First-principles data

PBEsol+DMFT gives L12 TiCo3 [Pm-3m] an electronic heat capacity coefficient of 25.132 mJ/(mol K²).